## LaEr3S6(001) surface in P21/m, S-terminated, with ErS beneath, from the bulk band edges
r2SCAN results
remark: 4f levels left out
surface ionisation energy: 5.31 eV

## ScAlTeO6(10-11) surface in P-31c, terminated by a half-occupied layer of ScO2, with Al beneath, from the bulk band edges
r2SCAN results
surface ionisation energy: 7.10 eV

## Ag3(NO3)2(N3) in Cmc21, (110) slab, O-terminated, with O, N (out of AgNO), AgO (out of AgNO) and AgNO2 beneath, from the bulk band edges
HSE06 results
surface ionisation energy: 7.19 eV

## YBiO3(0001) surface in R-3, 14.8-Å-thick slab
r2SCAN results
surface ionisation energy: 6.36 eV

## BiF2Cl, (001) surface slab, slab thickness of about 14 Å, surface indexed in the ordered cell
MS-B86bl results
ionisation energy: 7.91 eV

## Mg4CdS5(100) surface in I-4m2
r2SCAN results
surface ionisation energy: 6.32 eV

## Cu2Al2Se3S(110) surface in C2, Cu-terminated, with Se beneath, from the bulk band edges
HSE06 results
surface ionisation energy: 5.86 eV

## Ag5SbS4(100) surface in Cmc21, S-terminated, with 2 Ag beneath, from the bulk band edges
HSE06 results
surface ionisation energy: 5.68 eV

## ZnGeAsP(011) surface in I212121, terminated by a half-occupied layer of As, with Zn beneath, from the bulk band edges
HSE06 results
surface ionisation energy: 4.88 eV

## Mg2TiNbO5N(-113) surface in P-1
r2SCAN results
surface ionisation energy: 6.23 eV

## SrBiO2Br(101) surface in Cmcm, SrBiO2Br-terminated, with SrBiO2Br beneath, from the bulk band edges
HSE06 results
surface ionisation energy: 5.59 eV

## AsSe2 in C2/m, sheet, 1 layer
LDA results
surface ionisation energy: 5.05 eV

## lithium hexatitanate (Li2Ti6O13) in C2/m, (010) slab, Li2Ti6O13-terminated, with Li2Ti6O13 beneath, from the bulk band edges
HSE06 results
surface ionisation energy: 7.99 eV

## Ca2YW2O8(AsO4) in I41/a, (103) slab, Ca2YO2-terminated, with O beneath, from the bulk band edges
HSE06 results
surface ionisation energy: 7.13 eV

## AgBr3(11-20) surface in R-3m, 8.4-Å-thick slab
LDA results
surface ionisation energy: 6.56 eV

## Ca4GeS5, (100) surface slab, thickness: approx. 9 Å, indexing: ordered cell, substitution: Cd for outermost Ca
r2SCAN results
ionisation energy: 5.21 eV

## MgAlON(110) surface in Pca21, O-terminated, with Mg beneath, from the bulk band edges
HSE06 results
surface ionisation energy: 5.32 eV

## Zn3BeS4(110) surface in I-42m, ZnBeS2-terminated, with S beneath, from the bulk band edges
r2SCAN results
surface ionisation energy: 6.48 eV

## MgPb2Sn2S5(11-20) surface in R3m, 6.0-Å-thick slab
PBEsol results
surface ionisation energy: 4.34 eV

## gallium(II) oxide (GaO) in Aea2, (100) slab
r2SCAN results
surface ionisation energy: 6.19 eV

## SrMnSbF(101) surface in P4/nmm, Sr-terminated, with MnF beneath, from the bulk band edges
HSE06 results
surface ionisation energy: 3.12 eV

## GaMoO4 in I41md, (100) surface, ending in O over GaMoO2, from the bulk band edges
r2SCAN+U results
surface ionisation energy: 6.93 eV

## C8H2Cu2O6 in R-3, (02-21) surface, ending in O over 2 O (out of HCO2), HC (out of HCO2) and Cu, from the bulk band edges
HSE06 results
surface ionisation energy: 6.93 eV

## VPt3S4Se4 in Pm, ultrathin sheet, 1-layer-thick film
vdW-DF results
remark: doubtful
surface ionisation energy: 5.32 eV

## InTe in R3m, (0001) surface, ending in Te over In, from the bulk band edges
r2SCAN+rVV10 results
surface ionisation energy: 4.80 eV

## Ba2MgHfSe5 in Cmc21, (010) surface, ending in half a plane of Se over Mg, from the bulk band edges
HSE06 results
surface ionisation energy: 6.51 eV

## MgCdTe2(100) surface in Pmc21, CdTe-terminated, with MgTe beneath, from the bulk band edges
r2SCAN+rVV10 results
surface ionisation energy: 5.88 eV

## hexagonal dysprosium indate(11-20) surface
r2SCAN results
remark: 4f levels left out
surface ionisation energy: 5.98 eV

## VSe2H, sheet
r2SCAN results
ionisation energy: 6.11 eV

## CdHg4S2Se3 in I-4m2, (100) surface, 6.4 Å film
LDA results
surface ionisation energy: 5.54 eV

## HfSn2O6(100) surface in Cmmm
r2SCAN results
surface ionisation energy: 7.60 eV

## PrMoO4Br(100) surface in P-1, O-terminated, with O and Br beneath, from the bulk band edges
HSE06 results
remark: 4f levels left out
surface ionisation energy: 7.94 eV